| formula | space group | functional | result |
|---|---|---|---|
| trigonal Zn₃Cd₂MgS₆ | #156 | r2SCAN+D3(BJ)-ATM | mean high-frequency relative permittivity 5.170; static refractive index n(0) averaged over directions 2.274 |
| trigonal BeSrAsH | #156 | DFT-PBEsol | mean high-frequency relative permittivity 9.030; static refractive index n(0) averaged over directions 3.005 |
| tetragonal ScYSbAsO₈ | #119 | DFT-PBEsol | mean high-frequency relative permittivity 4.147; static refractive index n(0) averaged over directions 2.037; extraordinary minus ordinary refractive index 0.148 |
| tetragonal Al₂BeTe₄ | #82 | DFT (r2SCAN) | mean high-frequency relative permittivity 7.113; static refractive index n(0) averaged over directions 2.667; extraordinary minus ordinary refractive index 0.002 |